1. Cd3HgSn4Se4 [P3m1]: PBEsol unit-cell volume (12 atoms) 302.9 Å³
2. Al3Hf4 [P6/mmm]: r2SCAN unit-cell volume 133.4 Å³, number of formula units Z 1
3. AgHfS2ScSe2 [P4122]: HSE06 unit-cell volume (Z = 4) 659.1 Å³
4. In31SnN32 [Pm-3m]: r2SCANh unit-cell volume (64 atoms) 802.6 Å³
5. Cs2AgAuBr2Cl4 [Fmmm]: optB88-vdW unit-cell volume (Z = 4) 1196 Å³, volume per atom 29.90 Å³
6. Ag3As4MgSr2 [P-4m2]: r2SCAN unit-cell volume 225.8 Å³, number of formula units Z 1, volume per atom 22.58 Å³
7. SnU [R-3m]: r2SCAN unit-cell volume (hexagonal axes, 6 atoms) 143.2 Å³
8. Ag5MgP [P4/mmm]: PET-OMat-S (machine-learned potential) unit-cell volume 129.4 Å³, number of atoms in the cell 7, volume per atom 18.48 Å³
9. Ga2InLuO6 [P-3m1]: PET-OMat-S (machine-learned potential) unit-cell volume 120.9 Å³, number of formula units Z 1, volume per atom 12.09 Å³
10. Ti6AlGaC2 [Fm-3m]: r2SCAN unit-cell volume 576.1 Å³, number of atoms in the cell 40
11. LiNaNb2O6 [R3]: PBE unit-cell volume (hexagonal axes) 370.6 Å³, number of formula units Z 3
12. MoSe2 [R-3m]: GFN1-xTB (tight binding) (remark: doubtful: it relaxed to a cell whose proportions differ from the given one's by over 8%) unit-cell volume (hexagonal axes) 186.4 Å³, number of formula units Z 3
13. As2SiSn [I-42d]: PET-OMAD-S (machine-learned potential) unit-cell volume 382.6 Å³, number of formula units Z 4
14. Al3ClK4O12Si3 [P-43n]: r2SCAN unit-cell volume (Z = 2) 799.9 Å³
15. HfAs2 [Pnma]: OFR2 unit-cell volume (Z = 4) 221.2 Å³
16. PdTa8 [I4/mmm]: PBEsol unit-cell volume (Z = 2) 311.2 Å³, volume per atom 17.29 Å³
17. SSeSn2 [P4/mmm]: SevenNet-l3i5 (machine-learned potential) unit-cell volume 105.4 Å³, number of formula units Z 1
18. CuSiTb [P63/mmc]: PBEsol unit-cell volume 108.7 Å³, number of formula units Z 2
19. ordered Mg3Sb1.5As0.5 [R-3m]: SCAN unit-cell volume (hexagonal axes) 818.5 Å³, number of atoms in the cell 30
20. Be2CLi2S [P4mm]: PBE+D3(BJ) unit-cell volume (Z = 1) 59.19 Å³
21. AuBaZn2 [R3m]: OFR2 unit-cell volume (hexagonal axes, Z = 3) 295.1 Å³
22. C8H12O4 [P-1]: r2SCAN+rVV10 unit-cell volume 389.3 Å³, number of formula units Z 2
23. C2GeSi [R3m]: r2SCAN+rVV10 unit-cell volume (hexagonal axes) 287.7 Å³, number of formula units Z 6
24. CsNiO2 [C2/m]: r2SCAN+U unit-cell volume (Z = 4) 350.6 Å³
25. Ge2NiPt [P21/m]: PET-OMat-S (machine-learned potential) unit-cell volume 119.8 Å³, number of atoms in the cell 8
26. Cu2HgSe4Si [I-42m]: LDA unit-cell volume (Z = 2) 342.1 Å³
27. Hf4IrOs3 [I4/mmm]: r2SCAN unit-cell volume (16 atoms) 274.1 Å³
28. anatase IrO2 [I41/amd]: PBE unit-cell volume 148.7 Å³, number of atoms in the cell 12
29. CdMg2O4Zn [P4/mmm]: PBEsol unit-cell volume 84.88 Å³, number of formula units Z 1
30. β1-Ni3Si: r2SCAN unit-cell volume (4 atoms) 41.60 Å³
31. CuInMgS3 [Cm]: HISS unit-cell volume (12 atoms) 260.7 Å³, volume per atom 21.72 Å³
32. NO2 [P-1]: rev-vdW-DF2 unit-cell volume (Z = 8) 295.2 Å³